r2SCAN meta-GGA run on Ir₃Si (I4/mcm) finished: Young's modulus of elasticity = 326 GPa, Poisson ratio (ν) = 0.33, ρ = 18.3 g/cm³, bulk modulus (K) = 320 GPa, K/μ = 2.62 [measured: density 18.52 g/cm³ (SeTl type)]
r2SCAN+rVV10 run on non-crystalline Si-H (36 at.% H, balance Si, 1.839 g/cc) (remark: a learned potential made the glass) finished: Young's modulus of elasticity = 53.061 GPa, mean coordination number (MCN) = 4.000, avg. bond length = 2.344 Å, formation energy = 0.175 eV atom⁻¹, hydrostatic pressure = 0.699 GPa